DFT results

formula  space group  method  result
perrierite-type Ti<sub>5</sub>Sr<sub>4</sub>Si<sub>4</sub>O<sub>22</sub>  No. 12  HSE06 hybrid DFT  theoretical least direct gap 3.58 eV; theoretical band gap with spin-orbit coupling 3.58 eV
AuCdCsS<sub>2</sub>  No. 67  r2SCAN meta-GGA  theoretical least direct gap 2.86 eV
VScN<sub>2</sub>  No. 194  HSE06 hybrid DFT  theoretical least direct gap 0.58 eV; theoretical band gap with spin-orbit coupling 0.55 eV; theoretical least direct gap with spin-orbit coupling 0.55 eV
TaFr<sub>2</sub>I<sub>6</sub>  No. 139  r2SCAN+rVV10  theoretical least direct gap 0.07 eV; theoretical band gap with spin-orbit coupling 0.08 eV
Hg<sub>2</sub>MoO<sub>6</sub>Se  No. 57  HSE06 hybrid DFT  theoretical least direct gap 3.16 eV; theoretical band gap with spin-orbit coupling 3.07 eV; theoretical least direct gap with spin-orbit coupling 3.16 eV
Cs<sub>2</sub>S<sub>2</sub>O<sub>8</sub>  No. 14  HSE06 hybrid DFT  theoretical least direct gap 6.27 eV; theoretical band gap with spin-orbit coupling 6.27 eV
BeZnSi2As4  I-4  GW (G0W0 from r2SCAN)  theoretical least direct gap 1.99 eV; quasiparticle weight at valence top 0.79; quasiparticle weight at conduction bottom 0.80; theoretical band gap with spin-orbit coupling 1.88 eV; theoretical least direct gap with spin-orbit coupling 1.90 eV
In<sub>5</sub>Gd<sub>3</sub>O<sub>12</sub>  No. 157  HSE06 hybrid DFT  theoretical least direct gap 2.80 eV